DFT-r2SCAN run on TaFe2Ru9Ga2Al4(111) (P-1, No. 2) finished: surface energy = 2.73 J/m^2
DFT-r2SCAN run on HfCuGeAs (P4/nmm, No. 129) finished: shear modulus of elasticity = 75 GPa, Young's modulus of elasticity = 189 GPa
DFT-r2SCAN run on CuAlGeSiAs4(102) (I-4, No. 82) (remark: may be polar) finished: surface energy = 0.81 J/m^2
r2SCAN+D3(BJ)-ATM run on calcium metaniobate(010) (C2/m, No. 12), film 3.8 angstroms in thickness finished: conduction band minimum below the vacuum level = 3.63 eV
GAM run on Sn8S4SeTe3 (C2/m, No. 12) finished: theoretical smallest direct gap = 0.344 eV
r2SCAN+rVV10 run on CaZnPBr (R-3m) finished: energy above the ground-state hull = 13 meV per atom, atomisation energy per atom = 3.61 eV atom⁻¹, density = 3.84 g cm⁻³
DFT-PBEsol run on Mg6SnSiO2 (P4/mmm, No. 123) finished: formation energy from the elements = -1.09 eV atom⁻¹
r2SCAN with HSE06 band edges run on AgMgGaF6 (P-31c, No. 163), Sr substituting for Ag (Sr_Ag), in the growth regime where the defect forms most readily (remark: further charges may be stable) finished: formation energy at the VBM for charge state +1 = -1.33 eV, formation energy at the VBM for charge state -1 = 6.75 eV
DFT-HSE06 run on Ba2WAgO6 (C2/m) finished: DOS near EF (about ±0.2 eV) = 0.187 states/eV per atom
DFT-r2SCAN run on Mg3Ag3Ga8 (Immm, No. 71) finished: intrinsic resistivity at 300 K = 17.9 μΩ·cm
DFT-r2SCAN run on CrAs4 (C2/c) finished: C46 = -0.9 GPa
DFT-HSE06 run on W3Se2S4 (P-3m1) finished: theoretical band gap Eg = 1.31 eV
DFT-r2SCAN run on Ta2Pd9Te (P4/mmm) finished: density of states at the Fermi level with spin-orbit coupling = 0.22 per eV per atom
DFT-r2SCAN run on La2Ir3AuAs4 (P-4m2, No. 115) finished: density = 11.6 g cm⁻³
DFT-r2SCAN run on Ba2Pt3Sn5 (Ibam, No. 72) finished: Ba 5d partial density of states at the Fermi level per eV per Ba atom = 0.38, Pt 5d partial density of states at the Fermi level per eV per Pt atom = 0.22, Sn 5s partial density of states at the Fermi level per eV per Sn atom = 0.049, Sn 5p partial density of states at the Fermi level per eV per Sn atom = 0.33
DFT-r2SCAN run on NiIr2S4 (Fd-3m, No. 227) finished: 3d-projected electron count per Ni site in the occupied bands = 8.7, mean energy of the filled nickel 3d states measured from the Fermi level = -1.97 eV, 5d-projected electron count per Ir site in the occupied bands = 7.6, mean energy of the filled iridium 5d states measured from the Fermi level = -3.13 eV, 3p-projected electron count per S site in the occupied bands = 4.4, mean energy of the filled sulfur 3p states measured from the Fermi level = -4.71 eV
DFT-r2SCAN run on Ba4GaIr2O10 (Cmc21) finished: energy above the ground-state hull = 13 meV per atom, atomisation energy per atom = 5.30 eV atom⁻¹, density = 7.67 g cm⁻³, formation enthalpy with spin-orbit coupling = -2.153 eV atom⁻¹
r2SCAN+rVV10 run on Sc2Se3 (P21/m), at 600 K finished: cubic force at classical thermal amplitudes (% of harmonic) = 26, four-phonon percentage of the total scattering rate of heat-carrying phonons = 10, percent of lattice heat conduction due to interband phonon tunneling = 9
DFT-r2SCAN run on Sc2Ag12Al7 (P-3, No. 147) finished: free-carrier plasma frequency = 3.41 eV, rms electron group velocity at EF = 4.67 ×10⁵ m/s, product of electrical resistivity ρ and carrier mean free path λ = 21.0 ×10⁻¹⁶ Ω m², ωp,min = 3.25 eV, highest plasma frequency ωp in any direction = 3.69 eV, ρλ product along the best axis = 18.0 ×10⁻¹⁶ Ω m²
r2SCAN+U run on Sr2CoInO5 (Cmc2_1, No. 36), at 600 kelvin finished: lattice thermal conductivity = 1.7 W m-1 K-1, kL (no isotope scattering) = 1.7 W m-1 K-1, lattice thermal conductivity including grain-boundary scattering (100 nm grains) = 1.6 W m-1 K-1, phononic thermal diffusivity = 0.60 mm²/s, CV/V = 2.91 MJ/(m³ K), anharmonic phonon line width in % of frequency (heat-capacity-weighted average) = 7.8
r2SCAN+rVV10 run on zinc phosphorus trisulfide (R-3, No. 148) finished: electron effective mass mn* (density of states) = 0.42 m_0, conduction band effective density of states Nc at 300 K = 6.8e+18 per cm³, energy separation between the two lowest conduction bands = 1.07 eV, effective mass of holes = 0.81 m_0, hole DOS effective mass = 3.7 m_0, effective density of states in the valence band at 300 K = 1.8e+20 per cm³
r2SCAN+rVV10 run on BiGa2AlSe6 (C2/c, No. 15), at 300 kelvin finished: frequency at 50% cumulative lattice thermal conductivity for 100 nm grains = 32 cm-1, frequency at 90% cumulative lattice thermal conductivity for 100 nm grains = 83 cm-1
DFT-r2SCAN run on Zr2NbIr (P4/mmm) finished: main component Vzz of the EFG tensor at Zr = 5.64 ×10²¹ V/m², quadrupole asymmetry parameter for zirconium = 0.36, unsigned quadrupole coupling constant (QCC) of Zr = 24.0 MHz, highest zero-field quadrupole resonance frequency of the Zr nuclei = 7.03 MHz, main component Vzz of the EFG tensor at Nb = -3.96 ×10²¹ V/m², quadrupole asymmetry parameter for niobium = 0.00
DFT-r2SCAN run on V12NiPt3 (Pmmm, No. 47) finished: density of states at the Fermi level with spin-orbit coupling = 1.07 per eV per atom, atomization energy per atom with SOC = 5.14 eV atom⁻¹